DFT results

LDA predicts that a nanosheet of YCl (#166) (thickness of 3 layers) has a cleavage energy of 0.19 J/m².
PBE gives the NbVO$_{5}$ (010) surface (#8) (7.5 Å thick layer) a calculated direct gap E$_{g}$,dir of 2.115 eV.